Crystal  Space group  Theory  Remark  Magnetic moment [μB per formula unit]
Cu2ZnB2O6  P21/c, No. 14  r²SCAN+U  -  0.00
Sr3NbO5  P4/mmm, No. 123  r²SCAN+rVV10  the magnetic order is undecided  0.00
BiNi9TeS8  P4/mmm, No. 123  r²SCAN  -  0.00
Ba2CaLaSb2  Immm, No. 71  r²SCAN+rVV10  -  0.00